First-principles data

With optB88-vdW, we obtain for Ta₂TiCr₃P₃ (Amm2) a cell volume (18 atoms) of 237.7 Å³ and a volume per atom of 13.21 Å³.

With PET-OMAD-S (machine-learned potential), we obtain for GaAs (C2/m) a cell volume V of 184.4 Å³ and a number of formula units Z of 4.

With HSEsol, we obtain for PtNi₅ (P4/mmm) a cell volume of 68.88 Å³, a number of atoms in the cell of 6 and a volume per atom of 11.48 Å³.

With r2SCAN, we obtain for Nd₃Ni₂Sn₇ (Cmmm) a volume of the unit cell of 576.0 Å³ and a number of atoms in the cell of 24.